Simulation summary

With r²SCAN+D4, we obtain for the (10-10) surface of LiZrTe2 (P-3m1) a work function φ of 4.43 eV.

With r2SCAN meta-GGA, we obtain for Mg3ZrRh2 (Amm2) a minimum Zr–Rh interatomic distance of 2.66 Å and a minimum Mg–Rh interatomic distance of 2.69 Å.

Calculations on neutral H_{i} in Hg2Zn2Se3Te (P-4m2) (32-atom cell) with r2SCAN meta-GGA yield a calculated largest gap near EF of 0.324 eV and a calculated E_gap (HOMO-LUMO) of 0.000 eV.

With r²SCAN+U, we obtain for TiNbO4 (Cm) a rate of change of the band gap with pressure of -5.1 meV/GPa, a calculated bandgap volume deformation potential αV of 1.10 eV, a calculated slope of the minimum direct gap vs. ln(V/V0) of 0.63 eV, a d ln M/d ln V of 0.27 and a bulk modulus of elasticity of 216 GPa.

Calculations on La2VIr3P4 (P-4m2) with r2SCAN meta-GGA yield a La 5d orbital occupancy per atom of 2.3, an occupied La 5d band center relative to the Fermi level of -3.19 eV, a La 4f orbital occupancy per atom of 0.2, an occupied La 4f band center relative to the Fermi level of -2.02 eV, a V 3d orbital occupancy per atom of 4.0 and an occupied V 3d band center relative to the Fermi level of -1.65 eV.

Calculations on PrPd2Ga (Pnma) with r2SCAN meta-GGA yield a spectral reflectance R(λ) at 450 nm of 52 %, a spectral reflectance R(λ) at 550 nm of 53 %, a spectral reflectance R(λ) at 633 nm of 53 % and a spectral reflectance R(λ) at 650 nm of 53 %.

Calculations on a film of orthorhombic Ba2ZnAs2(110) on orthorhombic AlInN2(100) [wurtzite (11-20)] with r²SCAN+rVV10 yield an ideal work of separation of 0.919 J/m2, a minimum atom–atom distance between film and substrate of 2.58 Å and an interface dipole (ID) of -1.69 eV.

With r2SCAN meta-GGA, we obtain for Hf2OsPdP2 (P-4m2) an E_form of -0.77 eV per atom.

With r2SCAN meta-GGA, we obtain for Sr2LaSbO6 (R-3) an electron effective mass mn* (density of states) of 0.46 m₀, a CB effective density of states at 300 K of 7.8e+18 cm⁻³, a splitting between the lowest and second-lowest conduction bands of 0.86 eV, an effective hole mass of 3.4 m₀, a hole density-of-states effective mass of 7.9 m₀ and an effective DOS Nv (T = 300 K) of 5.5e+20 cm⁻³.

With r2SCAN meta-GGA, we obtain for Ti4Ga3 (P6/mmm) an incompressibility of 130 GPa.

With r²SCAN+rVV10 with HSE06 band edges, we obtain for V_{Mg} in Mg3HgSe4 (P-43m) (in the growth that favours it most) a ΔHf (EF = E_VBM + Eg/2) of 1.91 eV.

With r2SCAN meta-GGA, we obtain for La4Al2O9 (P21/c) an electron effective mass mn* (density of states) of 0.63 m₀, a CB effective density of states at 300 K of 1.3e+19 cm⁻³, a splitting between the lowest and second-lowest conduction bands of 0.41 eV, an effective hole mass of 13 m₀, a hole density-of-states effective mass of 15 m₀ and an effective DOS Nv (T = 300 K) of 1.5e+21 cm⁻³.

With rVV10, we obtain for Bi3S3O2 (I4/mmm) (+2.4% biaxial strain in the (001) plane, other dimensions held) a strain energy per atom of 14.74 meV per atom and an average in-plane normal stress (+ tensile, − compressive) of 4.302 GPa.

Calculations on Cr3Al (Fm-3m) with r²SCAN+rVV10 (remark: doubtful) yield a total magnetic moment per atom of 0.75 μ_B/atom.

Calculations on BaAlBO4 (Cm) with r2SCAN meta-GGA yield an electron effective mass of 0.52 m₀.

With r2SCAN meta-GGA, we obtain for Ca5In4Al (P4/mmm) a plasma frequency of 5.83 eV, a Fermi-surface rms average of vF of 9.38 ×10⁵ m/s, a λ × ρ0 of 14.0 ×10⁻¹⁶ Ω m², a minimum unscreened plasma frequency of 5.64 eV, a maximum plasma frequency of 5.92 eV and a ρλ product along the best axis of 13.1 ×10⁻¹⁶ Ω m².

With r2SCAN meta-GGA, we obtain for wurtzite-derived Zn3MoN4 a conduction band edge slope dE_c/dT at 300 K with fixed lattice parameters of -0.19 meV/K, a zero-point renormalization of the conduction band minimum at fixed lattice parameters of -128 meV and an electron–phonon renormalisation of the conduction band minimum at 300 K with fixed lattice parameters of -161 meV.

With r2SCAN meta-GGA, we obtain for a nearest-neighbor Ga_{Ge}–Sb_{Ge} pair in germanium (Ge) a binding energy (energy cost of separating the pair) for Ga_{Ge}[1-] + Sb_{Ge}[1+] → (Ga_{Ge}–Sb_{Ge})[0] of 0.42 eV.

With OFR2, we obtain for SnSiC2 (R3m) (remark: doubtful: it includes the strain energy of another functional's geometry) an E_form of 0.78 eV per atom.

Calculations on MgPdAgAu (F-43m) with r2SCAN meta-GGA yield an E_form of -0.39 eV per atom.

Calculations on Li5NiF8 (Cmmm) with r²SCAN+U shifted to the HSE06 gap yield a zero-frequency electronic refractive index of 1.48, an ion-clamped dielectric constant of 2.19, a real part of the complex refractive index at 589 nm of 1.50, an optical birefringence (λ → ∞) of 0.105, a birefringence at a wavelength of 589 nm of 0.120 and an Abbe coefficient of 37.

Calculations on CaRh2GaGe (I4mm) with r²SCAN+SOC yield a density of states N(E) averaged over approximately EF ± 0.2 eV of 0.401 states/eV per atom.

Calculations on Ti3SnC (Pm-3m) with DFT (PBEsol) yield an incompressibility of 162 GPa.

With r2SCAN meta-GGA, we obtain for Sr3GaN3 (P63/m) (at 300 K) an intragrain lattice thermal conductivity along a for a grain size of 100 nm of 2.7 W/m·K, an intragrain lattice thermal conductivity along b for a grain size of 100 nm of 2.7 W/m·K and a lattice thermal conductivity κL of an individual 100 nm crystallite along the c axis of 4.3 W/m·K.